rev-vdW-DF2 run on Ag3V (space group Pm-3m) (remark: another spin order may be lower) finished: total spin moment = 3.50 μB per formula unit
DFT-r2SCAN run on TaZrN (space group P4/mmm) finished: total spin moment = 0.00 μB/formula unit
r2SCAN+rVV10 run on PaLi2Se3 (space group Immm) finished: magnetic moment = 0.00 μB per formula unit
r2SCAN+rVV10 run on Pu2PaCs3S6 (space group C2/m) finished: magnetic moment = 12.0 μB/formula unit